Calculated properties

Within r²SCAN, Zr8Hf8C12F9 (space group R3) is found to have a unit cell volume (hexagonal axes, 111 atoms) of 1439 Å³. layered lithium nickel dioxide (space group R-3m) was studied in GGA-PBE, where its unit-cell volume (hexagonal axes) equals 103.0 Å³ and its number of atoms in the cell equals 12. PbZnSeTe (space group P3m1) was studied in WC, where its unit-cell volume (4 atoms) equals 125.2 Å³ and its volume per atom equals 31.29 Å³. TaSbO5 (space group I4mm) was studied in GGA-PBE, where its cell volume V equals 267.2 Å³, its number of atoms in the cell equals 14 and its volume per atom equals 19.09 Å³.